Mg<sub>2</sub>Ge<sub>2</sub>AsP<sub>3</sub> (C2, monoclinic) was studied in r2SCAN meta-GGA, where its mean distance from P to its 4 nearest neighbours equals 2.438 Å and its mean distance from As to its 4 nearest neighbours equals 2.513 Å.